Within HSE06, Ag3Fe(CN)6 in P-31m is found to have a calculated energy band gap of 2.43 eV.

InSb3S2Te4 in Pm (-1% biaxial strain in the (001) plane) was studied in rev-vdW-DF2 (remark: doubtful: the gap is so narrow that the bands may be crossed or inverted), where its calculated energy band gap equals 0.07 eV.

zinc arsenate in C2/c, no. 15 was studied in HSE06, where its calculated energy band gap equals 4.51 eV.

HfV₂In in P4/mmm, no. 123 was studied in SCAN (remark: not the ground state; doubtful), where its calculated energy band gap equals 0.00 eV.

Within HSE06, CaLaPS in R3m is found to have a calculated energy band gap of 1.44 eV.

Within r²SCAN, MnCoPd2Ni8 in P-1 is found to have a calculated energy band gap of 0.00 eV.

Within HSE06, TlAg₂AsSe₄ in I222, no. 23 is found to have a calculated energy band gap of 0.59 eV.

Within HSE06, BaCdS₂O₈ in R3̄, no. 148 is found to have a calculated energy band gap of 6.56 eV.